Simulation summary

Crystal  Symmetry  System  Theory  Remark  Result
Ba2GaHP4O14  P-1  valence-band holes  r2SCAN+SOC  -  S at carrier concentration 1e+18 cm⁻³ and T = 300 K 714 μV K⁻¹; S at carrier concentration 1e+19 cm⁻³ and T = 300 K 516 μV K⁻¹; S at carrier concentration 1e+20 cm⁻³ and T = 300 K 318 μV K⁻¹; S at carrier concentration 1e+21 cm⁻³ and T = 300 K 128 μV K⁻¹
zinc-blende ZnS  F-43m  C_S center  DD-RSH-CAM  further charges may be stable  FWHM at 300 K of the luminescence from electron capture by a centre of charge 0 0.48 eV
Co3MoN4  R3m  (10-11) surface  DFT (r2SCAN)  perhaps lowered by a distortion  surface energy γ 1.87 J/m2
Co2Fe2Ni3  Cm  -  DFT (r2SCAN)  -  formation energy -0.04 eV per atom
BaCaVF6  P-31c  -  r2SCAN+U  without LO-TO splitting  highest optical phonon frequency at Γ 481 1/cm
Rb2ZnCl2Br2  I4/mmm  -  DFT (PBEsol)  -  C33 34.92 GPa; C44 3.86 GPa; Poisson's ratio from the Hill-averaged bulk and shear moduli 0.322; v_L (polycrystal) 2.850 km s⁻¹; S-wave velocity of the polycrystalline material 1.462 km s⁻¹; Debye temperature from elastic constants 157.9 K
LaPdAu2  Cmcm  -  DFT (r2SCAN)  -  La 5d partial density of states at the Fermi level per eV per La atom 0.51; La 4f partial density of states at the Fermi level per eV per La atom 0.072; Pd 4d partial density of states at the Fermi level per eV per Pd atom 0.14; Au 5d partial density of states at the Fermi level per eV per Au atom 0.050
Nb2Pd5Pt5  C2/m  -  DFT (r2SCAN)  -  interband ε_2 at 3 eV 25; interband ε_2 at 5 eV 6.5
Ti4RhPd  P4/mmm  -  PET-OMat-S (machine-learned potential)  -  lowest optical-branch frequency at the BZ center (negative for an imaginary mode) 97.56 1/cm
Ce3Pr4PmN8  R-3m  -  DFT (r2SCAN)  -  mean atomic volume 17.0 Å³/atom
ScPdAl2  Cmcm  -  DFT (r2SCAN)  -  Pd–Al nearest-neighbor distance 2.52 angstrom; Sc–Pd nearest-neighbor distance 2.73 angstrom
La2PtGe3  Pmm2  -  DFT (r2SCAN)  -  Pt–Ge nearest-neighbor distance 2.46 angstrom; nearest-neighbour spacing d(Ge–Ge) 2.51 angstrom; La–Ge nearest-neighbor distance 3.21 angstrom; La–Pt nearest-neighbor distance 3.21 angstrom